Calculated properties

Bi2Mg3 [C2/m, monoclinic]; PBEsol; volume per atom: 27.5 Å³/atom
RuB3 [P-6m2, hexagonal]; r2SCAN; calculated band-gap energy: 0.00 eV